Calculated properties

According to HSE06, Cl$_4$Cs$_2$I$_2$Pd in I4/mmm, #139 has a conventional cell volume (18 atoms) of 628.6 Å³.

At the PET-OMat-S+D3(BJ) (machine-learned potential) level, MoS$_3$Se$_3$W$_2$ in Cm, #8 shows a conventional cell volume (Z = 2) of 337.0 Å³ and a volume per atom of 18.72 Å³.

At the r2SCAN level, La5PtAg4 in P4/mmm shows a conventional cell volume of 270.9 Å³, a number of atoms in the cell of 10 and a volume per atom of 27.09 Å³.

According to r2SCAN, BeSe$_4$Zn$_3$ in P-43m, #215 has a conventional cell volume (Z = 1) of 170.2 Å³.

According to MACE-MPA-0 (machine-learned potential), Al$_3$AsInP$_3$ in Pm, #6 has a conventional cell volume (8 atoms) of 181.9 Å³ and a volume per atom of 22.73 Å³.

According to WC, AgCu$_2$Y$_3$ in P4/mmm, #123 has a conventional cell volume (6 atoms) of 125.0 Å³ and a volume per atom of 20.83 Å³.

According to PBEsol, face-centered cubic scandium has a conventional cell volume of 94.33 Å³ and a number of atoms in the cell of 4.

According to r2SCAN, InCuSb in F-43m has a conventional cell volume (12 atoms) of 266.1 Å³.

At the PBE0 level, xenotime ytterbium orthophosphate shows a conventional cell volume (Z = 4) of 279.6 Å³.

According to HSE06+D3(BJ), C6H18B3Cl6N3Si3 in R3c has a conventional cell volume (hexagonal axes, 234 atoms) of 2991 Å³.

At the r2SCAN level, Al$_2$Ir$_4$MoNb in P4/mmm, #123 shows a conventional cell volume (8 atoms) of 115.0 Å³ and a volume per atom of 14.38 Å³.

At the r2SCAN level, C$_3$Sc$_2$Ta$_2$ in R-3m, #166 shows a conventional cell volume (hexagonal axes, 21 atoms) of 283.7 Å³.

According to r2SCAN, Sc2Pt3Pd3 in Pmmm has a conventional cell volume (Z = 1) of 126.3 Å³.

At the r2SCAN level, Ga$_{16}$Pt$_7$Zr$_6$ in Fm-3m, #225 shows a conventional cell volume (Z = 4) of 1922 Å³.

At the HSE06 level, MgSi in Cmcm, #63 shows a conventional cell volume (Z = 4) of 149.2 Å³ and a volume per atom of 18.66 Å³.

At the r2SCAN level, TiCoS2 in P-31m shows a conventional cell volume of 181.9 Å³ and a number of formula units Z of 3.

At the MS1 level, GeHfLiRh in F-43m, #216 shows a conventional cell volume of 232.6 Å³ and a number of atoms in the cell of 16.

At the r2SCAN+rVV10 level, cubic perovskite rubidium lead trichloride in Pm-3m, #221 shows a conventional cell volume of 176.8 Å³ and a number of atoms in the cell of 5.

At the r2SCAN+D4 level, BI$_3$ (boron iodide) in P6$_3$/m, #176 shows a conventional cell volume (8 atoms) of 317.6 Å³.

According to SevenNet-l3i5 (machine-learned potential), CoIr$_2$ in I4/mmm, #139 has a conventional cell volume (Z = 2) of 80.10 Å³.

At the PBEsol level, Co$_2$Ta$_3$ in I4/mmm, #139 shows a conventional cell volume of 146.9 Å³ and a number of atoms in the cell of 10.

At the vdW-DF3-opt2 level, Ag$_8$GeS$_6$ in Pna2$_1$, #33 (remark: it relaxed far from the starting structure) shows a conventional cell volume of 1186 Å³ and a number of atoms in the cell of 60.

According to PBEsol, Al$_3$Cu$_2$ in I4/mmm, #139 has a conventional cell volume of 137.9 Å³, a number of formula units Z of 2 and a volume per atom of 13.79 Å³.

According to r2SCAN, CGeSi$_4$Sn$_2$ in Cm, #8 has a conventional cell volume (16 atoms) of 333.3 Å³.

According to MS-B86bl, AgAlSiSe4 in I-4 has a conventional cell volume (14 atoms) of 356.4 Å³ and a volume per atom of 25.45 Å³.

According to r2SCAN+rVV10, KP$_2$Po in P2$_1$/m, #11 has a conventional cell volume (Z = 4) of 468.2 Å³.

At the PET-OMAD-S (machine-learned potential) level, As$_2$Sn$_2$Sr in C2/m, #12 shows a conventional cell volume (10 atoms) of 270.7 Å³.

At the PBE level, LaAgO2 in P-6m2 shows a conventional cell volume of 73.57 Å³ and a number of atoms in the cell of 4.

At the r2SCAN level, Hf$_6$NiSb$_2$ in P-62m, #189 shows a conventional cell volume (Z = 1) of 184.4 Å³.

At the rev-vdW-DF2 level, HgSeSnTe in P6$_3$mc, #186 shows a conventional cell volume (8 atoms) of 269.4 Å³ and a volume per atom of 33.68 Å³.

At the HSE06 level, MgCd2WO6 in R3 shows a conventional cell volume (hexagonal axes, Z = 3) of 348.9 Å³.

According to SevenNet-0 (machine-learned potential), Cu2MnSiSe4 in I-42m has a conventional cell volume of 353.4 Å³ and a number of atoms in the cell of 16.